Calculated properties

formula & space group & case & method & remark & result \\
\hline
NiPt2 & I4/mmm & - & r²SCAN & - & volume 14 Å^3/atom \\
BaZn2Sb2 & - & (100) film, about 13 Å thick (on the ordered crystal's own axes), with Cu for the outermost Zn & PBEsol & - & calculated energy band gap 0.0 eV \\
Fddd SrN6(001) on F-43m LiAlSi(100), fit 2 & - & - & r2SCAN+rVV10 with HSE06 band edges & - & barrier height for holes going from the film to the substrate -2.85 eV; barrier height for electrons going from the substrate to the film 1.60 eV \\
RbBa2PuO6 & P21/c & - & r2SCAN+U & - & net magnetic moment μ 0.1 μ_B/atom \\
Au(111) (Fm-3m)/Ba$_3$P$_2$O$_8$(0001) (R-3m) interface & - & - & r2SCAN+rVV10 & this method failed a lab check: work of separation & work of separation 0.457 J/m² \\
monoclinic PdSeO$_3$ (palladium selenite) & C2/m & at 300 K & r2SCAN+rVV10 & - & a-axis phonon thermal conductivity κ$_{ph}$ 3.3 W m-1 K-1; lattice thermal conductivity along the b axis 7.9 W m-1 K-1; κ$_L$ along c 2.2 W m-1 K-1 \\
trigonal BaZnO$_2$ (barium zincate) & P3$_1$21 & - & r²SCAN & - & calculated density 5.80 g/cm^3; E$_{compound}$ − E$_{competing}$ phases -11 meV atom⁻¹; cohesive energy (E$_{coh}$) 4.56 eV atom⁻¹ \\
monoclinic Ba$_2$La$_3$Te$_6$ & C2/m & - & r2SCAN+rVV10 & - & plasma frequency ω$_p$ 2.15 eV; Fermi velocity v$_F$ (rms) 4.61 ×10⁵ m/s; λ × ρ$_0$ 49.9 ×10⁻¹⁶ Ω m²; lowest Drude plasma frequency 2.02 eV; Drude plasma energy (maximum over directions) 2.27 eV; ρ × λ (best axis) 45.1 ×10⁻¹⁶ Ω m² \\
monoclinic CrO$_7$P$_2$Sr & P2$_1$/c & - & r2SCAN+U & without LO-TO splitting & highest phonon wavenumber at q = 0 (without LO–TO splitting) 1193 cm⁻¹ \\
CdSi(As$_{0.75}$P$_{0.25}$)$_2$ & I-42d & randomly substituted solid solution & r²SCAN & - & volume 23 Å^3/atom \\
monoclinic AuITe & P2$_1$/c & - & HSE06 + SOC & - & undoped Seebeck coefficient at 600 K -33 uV/K; undoped Seebeck coefficient at 900 K -48 uV/K \\
orthorhombic Fe$_4$GaOs$_2$Sn & Amm2 & +2.4% biaxial strain in the (010) plane, other dimensions held & LAK & - & net magnetic moment μ 1.6 μ_B/atom \\
hexagonal AuGaV & P-62m & - & MACE-MPA-0 (machine-learned potential) & not the ground state; doubtful: it relaxed to a cell whose proportions differ from the given one's by over 8% & lowest zone-centre optic mode frequency (negative when imaginary) 44.28 cm⁻¹ \\
rhombohedral RbS$_2$Tm & R-3m & CB electrons & r2SCAN + SOC & - & maximum power factor divided by relaxation time at 300 K 12 ×10¹⁰ W/(m K² s); maximum power factor divided by relaxation time at 600 K 33 ×10¹⁰ W/(m K² s); maximum power factor divided by relaxation time at 900 K 60 ×10¹⁰ W/(m K² s) \\
trigonal AlN$_4$Sc$_2$Y & P3m1 & - & SCAN+rVV10 & - & volume 14 Å^3/atom \\
PdAs$_2$/GaN(0001) Schottky contact & - & - & r2SCAN with HSE06 band edges & this method failed its lab check & E$_c$ − E$_F$ at the interface 0.58 eV; E$_F$ − E$_v$ at the interface 2.57 eV \\